Calculated properties

NbIr2Cu intermetallic (P4/mmm) | SevenNet-0 (machine-learned potential) | unit cell volume (4 atoms): 59.25 Å³
SmGa2 (P6/mmm) | r2SCAN meta-GGA | volume of the unit cell: 65.10 Å³ | number of atoms in the cell: 3
Hf3S2Se2Te2 (P3m1) | rev-vdW-DF2 | unit cell volume: 229.6 Å³ | number of atoms in the cell: 9
HSF (P212121) | r2SCAN+D3(BJ) (remark: doubtful: it relaxed to a cell whose proportions differ from the given one's by over 8%) | volume of the unit cell: 146.9 Å³ | number of atoms in the cell: 12
NaCa2Se (sodium calcium selenide) (P4/nmm) | r2SCAN meta-GGA | unit cell volume: 801.6 Å³ | number of formula units Z: 6
La2Rh2PtSi3 (lanthanum rhodium platinum silicide) (Amm2) | r2SCAN meta-GGA | volume of the conventional unit cell: 305.4 Å³ | number of formula units Z: 2
Si3H8O3 (P1) | r2SCAN+D4 | volume of the conventional unit cell: 172.8 Å³ | number of atoms in the cell: 14 | volume per atom: 12.34 Å³
Ga3BP2Sb2 (Cm) | GGA-PBEsol (remark: doubtful: it relaxed to a cell whose proportions differ from the given one's by over 8%) | volume of the conventional unit cell: 344.3 Å³ | number of formula units Z: 2 | volume per atom: 21.52 Å³
Rb2KV2F7 (I4/mmm) | r2SCAN+U | unit cell volume (Z = 2): 381.6 Å³
YCu (Pm-3m) | vdW-DF3-opt2 | volume of the conventional unit cell: 40.98 Å³ | number of atoms in the cell: 2 | volume per atom: 20.49 Å³
TiPdNi2Ge2 (titanium palladium nickel germanide) (P4mm) | SevenNet-0 (machine-learned potential) | unit cell volume (Z = 1): 83.91 Å³
Nd2Zn4Ga2As7 (neodymium zinc gallium arsenide) (P-3m1) | r2SCAN meta-GGA | unit cell volume: 343.8 Å³ | number of atoms in the cell: 15 | volume per atom: 22.92 Å³
BaCuAgO2 (barium copper silver oxide) (C2/c) | GGA-PBEsol | volume of the conventional unit cell (Z = 4): 343.3 Å³
GeSn5N8 (I-4) | r2SCAN meta-GGA | unit-cell volume (28 atoms): 399.0 Å³
Nb12MnAl3 intermetallic (Pmmm) | r2SCAN meta-GGA | unit-cell volume: 277.1 Å³ | number of formula units Z: 1 | volume per atom: 17.32 Å³
ilmenite TiCdO3 (R-3) | GGA-PBEsol | cell volume V (hexagonal axes): 353.3 Å³ | number of formula units Z: 6 | volume per atom: 11.78 Å³